Calculated properties

Compound & Space group & Functional & Remark & Result \\
\hline
CaAu2Sn2 & P21/m & PBEsol & - & cell volume (Z = 2) 240.6 Å³ \\
Sr3PbH2 & Cmcm & HSE06 & - & cell volume (24 atoms) 662.0 Å³; volume per atom 27.58 Å³ \\
Lu$_{4}$Cu$_{4}$O$_{4}$SSe$_{3}$ & P4mm, no. 99 & PET-OMAD-S (machine-learned potential) & doubtful: it relaxed to a cell whose proportions differ from the given one's by over 8% & cell volume (Z = 1) 241.2 Å³ \\
SnGeSSe & Pm, no. 6 & rev-vdW-DF2 & - & cell volume 192.9 Å³; number of formula units Z 2 \\
Ru2Si & Pnma & PBEsol & - & cell volume (12 atoms) 154.3 Å³ \\
Nb$_{3}$Al$_{5}$As & C2, no. 5 & LDA & - & cell volume 287.8 Å³; number of atoms in the cell 18 \\
NaMg$_{2}$AlS$_{4}$ & I$\bar{4}$2m, no. 121 & r2SCAN & - & cell volume 363.4 Å³; number of formula units Z 2; volume per atom 22.71 Å³ \\
Sr$_{2}$AgInAsPH$_{2}$ & R3m, no. 160 & r2SCAN & - & cell volume (hexagonal axes, Z = 3) 527.3 Å³; volume per atom 21.97 Å³ \\
IrRhCdPb & F-43m & LDA & - & cell volume (16 atoms) 269.5 Å³ \\
NaSrBi & P-62m & r2SCAN & - & cell volume 302.0 Å³; number of formula units Z 3 \\
K3P7S19 & P21 & r2SCAN+rVV10 & - & cell volume 1406 Å³; number of formula units Z 2 \\
GaInN$_{2}$ & Pm, no. 6 & PBEsol & - & cell volume 133.8 Å³; number of formula units Z 3 \\
SiSeS & I2$_{1}$2$_{1}$2$_{1}$, no. 24 & PBE & - & cell volume 303.5 Å³; number of formula units Z 4; volume per atom 25.29 Å³ \\
GdPd$_{2}$Si & Pnma, no. 62 & r2SCAN & - & cell volume 285.0 Å³; number of formula units Z 4; volume per atom 17.81 Å³ \\
Ti$_{3}$Nb$_{3}$Al$_{2}$C$_{4}$ & P$\bar{3}$m1, no. 164 & PBEsol & - & cell volume 154.1 Å³; number of atoms in the cell 12 \\
LaRuPb & P4/nmm & PBEsol & - & cell volume (6 atoms) 151.3 Å³ \\
LiAlC & F-43m & PBEsol+D3(BJ) & - & cell volume 115.0 Å³; number of atoms in the cell 12 \\
LaCoAl$_{2}$ & Cmmm, no. 65 & PBEsol & - & cell volume 316.2 Å³; number of formula units Z 4 \\
InB2N3 & Fmm2 & LDA & - & cell volume 252.8 Å³; number of formula units Z 4 \\
Li$_{2}$V$_{7}$S$_{8}$ & P$\bar{3}$m1, no. 164 & r2SCAN & - & cell volume (17 atoms) 265.4 Å³ \\
Ba$_{2}$Mn(PO$_{4}$)$_{2}$ & P2$_{1}$/c, no. 14 & r2SCAN+U & - & cell volume (52 atoms) 781.0 Å³; volume per atom 15.02 Å³ \\
Nb$_{5}$SiB$_{4}$ & Pmmn, no. 59 & PBE & - & cell volume (Z = 2) 246.4 Å³ \\
LuY$_{2}$SbO$_{6}$ & R3, no. 146 & HSE06 & - & cell volume (hexagonal axes, 30 atoms) 439.2 Å³ \\
half-Heusler NbCoSn & - & HSE06 & - & cell volume (12 atoms) 204.5 Å³; volume per atom 17.04 Å³ \\
HgIn$_{4}$P$_{4}$S & R3m, no. 160 & r2SCAN & - & cell volume (hexagonal axes) 774.3 Å³; number of formula units Z 3; volume per atom 25.81 Å³ \\
RbBiO$_{2}$ & R$\bar{3}$m, no. 166 & PBEsol & - & cell volume (hexagonal axes) 219.3 Å³; number of formula units Z 3; volume per atom 18.27 Å³ \\
Sc4Hf4Zr & C2/m & r2SCAN & - & cell volume 420.1 Å³; number of formula units Z 2 \\
WCu & P4/mmm, no. 123 & rev-vdW-DF2 & - & cell volume (Z = 1) 27.87 Å³ \\
CdPdO$_{3}$ & R$\bar{3}$, no. 148 & r2SCAN & - & cell volume (hexagonal axes, Z = 6) 365.7 Å³ \\
Tm2GaGe & P21/m & r2SCAN & - & cell volume 175.8 Å³; number of atoms in the cell 8 \\
MgHfO$_{3}$ (magnesium hafnate) & P4mm, no. 99 & PBE+D3(BJ) & - & cell volume (5 atoms) 68.97 Å³ \\
Sr$_{5}$In & Pnma, no. 62 & r2SCAN & - & cell volume (24 atoms) 1190 Å³ \\